Compound; Space group; Method; Result
YPt; #63; SevenNet-l3i5 (machine-learned potential); "conventional cell volume 179.9 Å³; number of atoms in the cell 8"
K₂AgSb; #63; HSE; "conventional cell volume 559.0 Å³; number of atoms in the cell 16; volume per atom 34.93 Å³"
marcasite-type RuTe₂; -; r²SCAN; conventional cell volume (6 atoms) 138.8 Å³
Hg3O2Cl2; P21/c; r²SCAN; conventional cell volume (Z = 2) 277.6 Å³
CsAgICl; #36; r2SCAN+rVV10; "conventional cell volume 549.8 Å³; number of atoms in the cell 16; volume per atom 34.36 Å³"
La₂AlSi₂; #71; r2SCAN+SOC; conventional cell volume (Z = 2) 235.9 Å³
Ga₅As₂Sb₃; #160; WC; "conventional cell volume (hexagonal axes) 800.6 Å³; number of formula units Z 3"
Sc6HfZr6TaN16; R-3m; r²SCAN; conventional cell volume (hexagonal axes, Z = 3) 1108 Å³
Ti3Zn2Ga; P4/mmm; r2SCAN+SOC; "conventional cell volume 91.52 Å³; number of atoms in the cell 6"
YAlN₂; #166; GGA-PBE; "conventional cell volume (hexagonal axes, Z = 3) 138.9 Å³; volume per atom 11.57 Å³"
Hf₂Ir₂Co₂GaAl; #115; GGA-PBEsol; "conventional cell volume 115.8 Å³; number of atoms in the cell 8"
Hf₂N₂S; #194; SevenNet-l3i5 (machine-learned potential); "conventional cell volume (Z = 2) 143.2 Å³; volume per atom 14.32 Å³"
cubic Ca₃AsN; -; GGA-PBEsol; conventional cell volume (5 atoms) 104.5 Å³
Ba₂SnPoO₆; #87; r2SCANh; "conventional cell volume 308.0 Å³; number of formula units Z 2; volume per atom 15.40 Å³"
W7Mo; C2/m; EAM (force field); conventional cell volume (16 atoms) 253.8 Å³
Rb₄KF₅; #139; GGA-PBEsol; conventional cell volume (20 atoms) 429.0 Å³